Computed values

[r²SCAN] SrCaZr₂O₆ (Pmc2₁): fully quasi-harmonic mean linear thermal expansivity at T = 300 K computed with r2SCAN = 9.0 10⁻⁶/K, degree of cancellation of the positive thermal expansivity contribution by negative-γ phonon modes at T = 300 K (r2SCAN meta-GGA) = 0.00 %, minimum eigenvalue of the thermal expansion tensor at T = 300 K calculated with r2SCAN = 1.7 10⁻⁶/K, largest principal thermal expansion coefficient at 300 K calculated with r2SCAN = 12.3 10⁻⁶/K, difference between the largest and smallest axial coefficients of thermal expansion at 300 K from r2SCAN = 10.6 10⁻⁶/K, thermal expansion coefficient along the axis of lowest expansion at 300 K calculated with r2SCAN = 1.7 10⁻⁶/K
[r2SCAN+rVV10] NaNbO₂ (P6₃/mmc): fully quasi-harmonic mean linear thermal expansivity at T = 300 K computed with r2SCAN = 9.2 10⁻⁶/K, degree of cancellation of the positive thermal expansivity contribution by negative-γ phonon modes at T = 300 K (r2SCAN meta-GGA) = 0.00 %, minimum eigenvalue of the thermal expansion tensor at T = 300 K calculated with r2SCAN = 6.5 10⁻⁶/K, largest principal thermal expansion coefficient at 300 K calculated with r2SCAN = 13.6 10⁻⁶/K